Simulation summary

Sr3Ga3Ge2NbO14 (P321, no. 150) by DFT-r2SCAN → computed minimum direct band gap 4.060 eV
ZrVP (I4/mmm, no. 139) by DFT-HSE06 → formation energy from the elements -1.31 eV per atom